{"compound": "YCo2RhB2", "space_group": "Cmmm", "method": "r²SCAN + spin-orbit coupling", "m_orb(Co) for M ∥ a [μ_B]": 0.027}
{"compound": "Cd1 Ge2 Y2", "space_group": "P4/mbm", "system": "Sn-for-Ge substitution (SnGe), 1 in every 12 substituted", "method": "optPBE-vdW", "remark": "doubtful: it includes the strain energy of another functional's geometry", "substitutional energy [eV]": 0.55}
{"compound": "rhombohedral Ni3C", "system": "+2% uniaxial deformation along [11-20], cell otherwise fixed", "method": "MACE-MPA-0 (machine-learned potential)", "remark": "without LO-TO splitting", "top zone-centre optical mode [cm⁻¹]": 602}
{"compound": "La4TiSn8", "space_group": "Pmm2", "method": "r2SCAN meta-GGA", "mean La Bader volume [Å³]": 24.7, "mean Ti Bader volume [Å³]": 14.6, "mean Sn Bader volume [Å³]": 33.2}
{"compound": "Cs2 I6 Mg1 Sr1", "space_group": "Fm-3m", "method": "r²SCAN+rVV10", "ΔE_hull [meV/atom]": 40, "atomisation energy per atom [eV atom⁻¹]": 3.06, "volumetric mass density [g/cc]": 4.24, "ΔHf (incl. SOC) [eV atom⁻¹]": -1.638}
{"compound": "K3 S2 Sb1 Se2", "space_group": "Fmm2", "method": "r2SCAN meta-GGA", "remark": "doubtful", "conduction-band effective mass [m_0]": 0.94}
{"compound": "AlOF", "space_group": "P21/c", "method": "r2SCAN meta-GGA", "C11 [GPa]": 231, "C12 [GPa]": 81.3, "C13 [GPa]": 123, "C22 [GPa]": 180, "C23 [GPa]": 100, "C33 [GPa]": 240}
{"compound": "chalcopyrite LiInSe2", "method": "r²SCAN+rVV10 and r²SCAN", "αe": 0.708, "electron polaron binding energy [meV]": 21, "electron polaron effective mass [m_0]": 0.27, "Fröhlich polaron coupling constant for holes": 1.21, "hole polaron binding energy [meV]": 36}
{"compound": "fingerite (Cu11V6O26)", "system": "T = 600 K", "method": "r2SCAN meta-GGA", "κL [W m⁻¹ K⁻¹]": 1.4, "phonon thermal conductivity of the isotopically pure crystal [W m⁻¹ K⁻¹]": 1.4, "κL at 100 nm grain size [W m⁻¹ K⁻¹]": 1.3, "phononic thermal diffusivity [mm²/s]": 0.42, "volumetric heat capacity at constant volume [MJ/(m³ K)]": 3.34, "heat-capacity-weighted mean anharmonic linewidth relative to frequency (%)": 7.7}
{"compound": "Al1 Se1 Ti1", "space_group": "P4/nmm", "method": "optPBE-vdW", "single-crystal elastic constant C33 [GPa]": 142.1, "single-crystal elastic constant C44 [GPa]": 50.99, "Hill-averaged Poisson ratio": 0.284}
{"compound": "P-43m Cu3VSe4(100) on F-43m BeSe(100)", "method": "r²SCAN+rVV10", "shortest nearest-neighbour distance across the interface [Å]": 2.27}
{"compound": "TiRh3Al2", "space_group": "Cmme", "method": "r²SCAN-L", "saturation magnetisation μ_0M_s [T]": 0.00, "abs((N_↑ − N_↓)/(N_↑ + N_↓)) at EF [%]": 0.00}
{"compound": "Sc2PtAu", "space_group": "Pmc21", "method": "r2SCAN meta-GGA", "bare intraband plasma frequency ħω_p [eV]": 3.40, "lowest principal unscreened plasma frequency [eV]": 2.81, "first (lowest) plasmon energy [eV]": 11.96, "opaque-surface solar absorptance α_sol [%]": 44, "daylight transmission at 10 nm thickness [%]": 32, "hyperbolic spectral bandwidth Δ(ħω) [eV]": 0.00}
{"compound": "Sc4ZrCu", "space_group": "P4/mmm", "method": "r2SCAN meta-GGA", "C11 [GPa]": 121, "C12 [GPa]": 29.2, "C13 [GPa]": 48.3, "C33 [GPa]": 108, "C44 [GPa]": 44.9, "C66 [GPa]": 20.8}
{"compound": "TiVO4", "space_group": "C2/m", "method": "r²SCAN+U", "G [GPa]": 108, "E [GPa]": 272}
{"compound": "Ag1 Te2 Y1", "space_group": "P21/c", "method": "r²SCAN+rVV10", "conduction-band density-of-states effective mass [m_0]": 1.3, "effective DOS Nc (T = 300 K) [cm^-3]": 3.6e+19, "energy offset of the second conduction band from the first [eV]": 0.01, "hole effective mass mh* [m_0]": 0.37, "hole DOS mass mdh [m_0]": 0.43, "Nv at 300 K [cm^-3]": 7.2e+18}
{"compound": "Si1 Te2", "space_group": "I-43m", "method": "HSE06 hybrid DFT", "computed lowest direct bandgap [eV]": 2.30}
{"compound": "Al2 C2 Cr3 V1", "space_group": "P3m1", "method": "r2SCAN meta-GGA", "⟨q_Bader⟩(V) [e]": 0.99, "⟨q_Bader⟩(Cr) [e]": 0.62, "⟨q_Bader⟩(Al) [e]": 0.15, "⟨q_Bader⟩(C) [e]": -1.58}
{"compound": "Fe7 Ge6 Sc4", "space_group": "Im-3m", "method": "r2SCAN meta-GGA", "saturation magnetisation μ_0M_s [T]": 0.39, "spin polarization P at the Fermi energy [%]": -2}
{"compound": "Ni3 Pt3 Sc2", "space_group": "Pmmm", "method": "r2SCAN meta-GGA", "formation energy [eV atom⁻¹]": -0.80}
{"compound": "In7 Pt3", "space_group": "Im-3m", "method": "PBEsol + spin-orbit coupling", "critical temperature for superconductivity with Coulomb parameter μ* = 0.10 [K]": 0.00, "critical temperature for superconductivity with Coulomb parameter μ* = 0.16 [K]": 0.00}
{"compound": "CaPdRuGe2", "space_group": "I-4m2", "method": "MACE-MPA-0 (machine-learned potential)", "formation energy [eV atom⁻¹]": -0.62}
{"compound": "Ga1 N4 P1 Zn2(123) surface", "space_group": "I-4", "method": "r2SCAN meta-GGA", "remark": "may be polar", "E_surf [J/m²]": 2.51}
{"compound": "amorphous Hf-Si-La-Ti-O (cation ratio Hf:Si:La:Ti = 54:24:11:11)", "method": "r²SCAN+rVV10", "remark": "a learned potential made the glass", "specific mass [g/cc]": 6.64}
{"compound": "Au1 In1 Te4 Zn2", "space_group": "Pc", "method": "r²SCAN+rVV10", "bulk modulus B [GPa]": 51}
{"compound": "As3 Ge2 Sn1", "space_group": "Cm", "method": "PBEsol+D3(BJ)", "remark": "doubtful: it includes the strain energy of another functional's geometry", "alloy formation enthalpy from the C2/m parent compounds GeAs and SnAs [meV/atom]": 12.80}
{"compound": "Al3 Au2 Cu1 Hf3", "space_group": "P31m", "system": "neutral Au antisite on the Al site (AuAl), 27-atom supercell", "method": "r²SCAN-L", "D(E) averaged from about 0.4 eV below to about 0.4 eV above EF [states/eV per atom]": 0.388}
{"compound": "Cr1 La1 Se3", "space_group": "Pnma", "system": "T = 600 K", "method": "r2SCAN meta-GGA", "κ_lat (a axis) [W m⁻¹ K⁻¹]": 1.2, "phonon thermal conductivity along b [W m⁻¹ K⁻¹]": 2.4, "lattice thermal conductivity along the c axis [W m⁻¹ K⁻¹]": 1.2}
{"compound": "amorphous Nb0.9Hf0.1O2.45 on 4H-SiC", "method": "r²SCAN with hybrid band edges", "remark": "a learned potential made the glass; this method failed a lab check: barrier for electrons", "electron barrier height [eV]": -0.359}
{"compound": "Cu3Ni3Sn2", "space_group": "Fmmm", "method": "PET-OMat-S (machine-learned potential)", "bulk modulus B [GPa]": 138}
{"compound": "1T-ZrTe2", "space_group": "P-3m1", "method": "PBEsol + spin-orbit coupling", "resistivity at 300 K with current parallel to a [uOhm cm]": 46, "ρc(300 K) [uOhm cm]": 120}
{"compound": "Cu4 F8 K1", "space_group": "C2/m", "method": "r²SCAN+U", "electric field gradient Vzz at K [×10²¹ V/m²]": -2.11, "potassium electric field gradient (EFG) asymmetry parameter": 0.31, "magnitude of e²qQ/h at the K site [MHz]": 3.08, "highest-frequency K NQR line [MHz]": 1.56}